Computed values

With r²SCAN, we obtain for K2Cu3CdF12 [R-3m] a 3p orbital population per K atom (occupied states) of 6.0, a barycentre of the filled part of the K 3p band referenced to the Fermi energy of -12.08 eV, a 3d orbital population per Cu atom (occupied states) of 8.8, a barycentre of the filled part of the Cu 3d band referenced to the Fermi energy of -3.95 eV, a 4d orbital population per Cd atom (occupied states) of 9.9 and a barycentre of the filled part of the Cd 4d band referenced to the Fermi energy of -6.76 eV.
Calculations on La_W in La6WO12 [R-3] with r2SCAN with HSE06 band edges (remark: further charges may be stable) yield an emission linewidth at 300 K for electron capture by the -2 charge state of 0.54 eV.
With r²SCAN, we obtain for Fr2AsOF5 [I4mm] a nearest-neighbour bond length d(As–O) of 1.66 Å, a nearest-neighbour bond length d(As–F) of 1.81 Å and a nearest-neighbour bond length d(Fr–O) of 3.25 Å.
With r2SCAN with HSE06 band edges, we obtain for Mg_i in Mg2OSe [Pmmn] (in the growth regime where the defect forms most readily) a formation energy (EF = Eg/2) of 2.46 eV.
With r²SCAN, we obtain for alpha-Si3N4 an average linear thermal expansion coefficient at 1000 K of 3.4 ppm/K and an average linear thermal expansion coefficient at 1300 K of 3.6 ppm/K.
With r2SCAN+rVV10, we obtain for C5H8ClNO3 [P212121] an energy above the hull (EAH) of 190 meV atom⁻¹, an E_coh per atom of 4.51 eV atom⁻¹ and a mass density of 1.56 g/cm³.
Calculations on Hf2Ti4Ga3C3 [C2/c] with r²SCAN yield a 5d orbital population per Hf atom (occupied states) of 2.9, a 3d orbital population per Ti atom (occupied states) of 2.8, a barycentre of the filled part of the Ti 3d band referenced to the Fermi energy of -2.39 eV, a 4s orbital population per Ga atom (occupied states) of 1.1, a barycentre of the filled part of the Ga 4s band referenced to the Fermi energy of -6.37 eV and a 4p orbital population per Ga atom (occupied states) of 2.4.
Calculations on Ta7Ag [Im-3m] with r²SCAN yield a power reflection coefficient at 589 nm of 61.35 % and a 193 nm refractive index of 1.311.
With r2SCAN+rVV10, we obtain for LuBr3 [R-3] a size of the Br NMR quadrupolar coupling CQ of 84.7 MHz and a frequency of the uppermost Br NQR line of 42.6 MHz.
With r²SCAN, we obtain for Hf4AuGeC2 [Amm2] a near-Fermi-level density of states (DOS, window half-width ≈ 0.4 eV) of 0.416 states/eV per atom.
Calculations on Sc3P2 [Pnma] with r²SCAN yield a spectral reflectance R(λ) at 450 nm of 36 %, a spectral reflectance R(λ) at 550 nm of 29 %, a spectral reflectance R(λ) at 633 nm of 30 % and a spectral reflectance R(λ) at 650 nm of 32 %.
With r2SCAN+rVV10, we obtain for TiV3Te8 [R-3m] a mass density of 6.27 g/cm³.
Calculations on the orthorhombic ScAlN2(010) [wurtzite (10-10)]/orthorhombic In4Se3(010) interface, fit 2 with r2SCAN+rVV10 yield a work of separation of 0.737 J m-2, a shortest distance across the interface of 2.17 Å and an interface dipole potential of -1.58 eV.
With r²SCAN, we obtain for ErMgAg [P-62m] a 11 component of the elastic stiffness tensor in Voigt notation of 85.9 GPa, a 12 component of the elastic stiffness tensor in Voigt notation of 46.3 GPa, a 13 component of the elastic stiffness tensor in Voigt notation of 60.9 GPa, a 33 component of the elastic stiffness tensor in Voigt notation of 72.9 GPa and a 44 component of the elastic stiffness tensor in Voigt notation of 37.5 GPa.
With r2SCAN+U, we obtain for Cr2TiO6 [P42/mnm] a net magnetic moment μ of 0.44 Bohr magnetons per atom.
Calculations on BaSrAl2Ge2 [P-3m1] with r²SCAN yield a shear modulus G of 38.3 GPa, an E of 91.3 GPa, a Poisson coefficient of 0.19, a mass density of 4.35 g/cm³, an inverse volume compressibility of 47.2 GPa and a universal anisotropy index A^U of 0.26.
With r2SCAN+rVV10 with HSE06 band edges, we obtain for Sb vacancy in ZnSiSb2 [I-42d] a number of unpaired electrons in the -1 charge state of 0.00, a number of unpaired electrons in the -2 charge state of 1 and a number of unpaired electrons in the -3 charge state of 0.00.
Calculations on the (111) surface of Mn2Fe21B6 [Fm-3m] (ending in 3 Fe over 3 Fe and 3 B) with r²SCAN yield a surface formation energy of 2.46 J m-2.
Calculations on amorphous Zn57In29Ga14 oxide with r2SCAN+rVV10 (remark: a learned potential made the glass; this method failed its lab check; its conductivities tend to be low) yield an AF thermal conductivity at 300 K of 0.779 W/m-K and a thermal diffusivity (300 K) of 0.294 mm²/s.
With r²SCAN, we obtain for La8Al2Ge [C2/m] a 5d orbital population per La atom (occupied states) of 2.3, a barycentre of the filled part of the La 5d band referenced to the Fermi energy of -1.28 eV, a 4f orbital population per La atom (occupied states) of 0.1, a barycentre of the filled part of the La 4f band referenced to the Fermi energy of -0.90 eV, a 3p orbital population per Al atom (occupied states) of 2.1 and a barycentre of the filled part of the Al 3p band referenced to the Fermi energy of -1.32 eV.
Calculations on CaMg14CrO16 [Pmmm] with r2SCAN+U yield an energy above the hull (EAH) of 70 meV atom⁻¹ and a mass density of 3.67 g/cm³.
Calculations on LiCa2IO6 [R-3] with HSE yield a calculated smallest direct gap of 5.20 eV, a calculated E_gap with SO coupling of 5.03 eV and a calculated minimum direct band gap with spin-orbit coupling of 5.21 eV.
With r2SCAN+SOC, we obtain for Ba3SrSn2 [Ibam] (remark: The undoped crystal's own electrons and holes change the coefficient by 10 μV/K or more up to 10¹⁸ per cm³ at 300 K, up to 10¹⁹ at 600 K and up to 10²⁰ at 900 K, and the second set's often at heavier doping and lower temperature too. Those values hang on the gap, and on giving electrons and holes the same relaxation time. r2SCAN usually makes a gap too narrow) a c-axis Seebeck coefficient αc (undoped, T = 300 K) of -102 μV/K, a c-axis Seebeck coefficient αc (undoped, T = 600 K) of 38 μV/K and a c-axis Seebeck coefficient αc (undoped, T = 900 K) of 102 μV/K.
Calculations on Zn3Ta2O8 [C2/c] with r²SCAN yield an incompressibility of 133 GPa.
Calculations on Cu2ZnSnS4 [P-42m] (absolute temperature 300 K) with r²SCAN yield a lattice contribution to the thermal conductivity along a within one grain of size 100 nm of 4.5 W/m-K, a phonon thermal conductivity in the b direction inside one 100 nm grain of 4.5 W/m-K and a single-grain lattice thermal conductivity κl (c axis, 100 nm grain) of 3.8 W/m-K.
With r2SCAN+rVV10, we obtain for Pb7SnTe8 [Fm-3m] a slope of ω(P) for the highest-energy phonon of 3.4 cm-1/GPa, a mode Grüneisen parameter γ of the highest optical phonon of 1.40, a lowest Grüneisen parameter among modes from 50 cm-1 upward of 1.2 and a bulk modulus of 45 GPa.
With r²SCAN, we obtain for Zr2TiNi4Sb4 [I-42m] an ordinary refractive index of 4.353 and a refractive index for polarisation parallel to the c-axis of 4.307.
With HSE, we obtain for RbCr2F12 [P1] a calculated smallest direct gap of 0.10 eV.
Calculations on the (10-3) surface of K2NdP2S7 [P21/c] (ending in KS (out of K4S8) over half a plane of S, PS, Nd, P, half a plane of S, K3S7 (out of K4S8) and 2 S) with r2SCAN+rVV10 yield a work function of 4.07 eV.
Calculations on Zr3RhAu2Al3 [P-62m] with r²SCAN (remark: metallic, and in good metals electrons carry most of the heat) yield a ratio of bulk modulus to shear modulus of 2.09, a longitudinal sound velocity vL of 5.31 km s⁻¹, a shear-wave speed cs of 2.87 km s⁻¹, a mean sound velocity vm of 3.20 km s⁻¹, a θD of 363 K and a κL,min of 0.89 W/m-K.
With r²SCAN, we obtain for SrCu3Ge [P4/nmm] an imaginary dielectric function ε2 (interband only) at 3 eV of 7.5 and an imaginary dielectric function ε2 (interband only) at 5 eV of 5.2.
Calculations on Mg14HfBi [P-6m2] with r²SCAN yield a plasma frequency ωp of 3.61 eV, a Fermi-surface rms average of vF of 4.66 ×10⁵ m/s, a resistivity–mean free path product (ρλ) of 19.9 ×10⁻¹⁶ Ω m², a min. plasma freq. of 2.94 eV, a largest intraband plasma frequency of 3.90 eV and a ρ0λ along the best axis of 17.4 ×10⁻¹⁶ Ω m².